Simulation summary

## In₂ScAlAs₄ (R3m)
DFT-r2SCAN results
unit cell volume (hexagonal axes): 647.9 Å³
number of atoms in the cell: 24
volume per atom: 26.99 Å³

## Sr₃Th₃UN₈ (R3̄m)
DFT-r2SCAN results
conventional cell volume (hexagonal axes): 841.5 Å³
number of atoms in the cell: 45

## ZrGe (P63/mmc)
OFR2 results
cell volume (4 atoms): 84.20 Å³
volume per atom: 21.05 Å³

## BaGdO2 (R-3m)
DFT-r2SCAN results
unit-cell volume (hexagonal axes): 208.2 Å³
number of formula units Z: 3
volume per atom: 17.35 Å³

## Ba₂AuI₂ (R3̄m)
vdW-DF3-opt2 results
unit cell volume (hexagonal axes): 664.2 Å³
number of atoms in the cell: 15
volume per atom: 44.28 Å³

## Cs₂BiF₅ (P1̄)
DFT-r2SCAN results
unit cell volume: 349.9 Å³
number of formula units Z: 2

## NbWS₄ (P2/m)
r2SCAN+D3(BJ) results
unit-cell volume: 112.5 Å³
number of formula units Z: 1
volume per atom: 18.75 Å³

## LiMg4GaO6 (Cmmm)
r2SCAN+rVV10 results
volume of the unit cell: 215.3 Å³
number of atoms in the cell: 24

## NbTi (Pm3̄m)
DFT (LDA) results
unit-cell volume: 32.80 Å³
number of atoms in the cell: 2

## InTe (Fm-3m)
PET-OMat-S (machine-learned potential) results
cell volume V (8 atoms): 249.2 Å³

## CsPt₂Si₂ (I4/mmm)
DFT-r2SCAN results
unit cell volume: 250.0 Å³
number of atoms in the cell: 10

## Co₂Cu₅Ni₅ (C2/m)
DFT-r2SCAN results
volume of the unit cell: 262.9 Å³
number of formula units Z: 2

## FeAu2Ag6 (P-1)
MACE-MPA-0 (machine-learned potential) results
unit cell volume (Z = 1): 157.0 Å³

## CsVMo₂O₈ (P3̄m1)
PET-OMat-S (machine-learned potential) results
unit cell volume: 241.3 Å³
number of formula units Z: 1
volume per atom: 20.11 Å³

## Ga₄CO₄ (Cmc2₁)
DFT-PBEsol results
cell volume: 490.8 Å³
number of atoms in the cell: 36

## LiTcO₄ (Cmcm)
DFT-r2SCAN results
cell volume (24 atoms): 313.4 Å³